DFT results

Cl8Cu2TlZr [P-1] / r2SCAN+rVV10 / atomic volume: 25.7 A^3/atom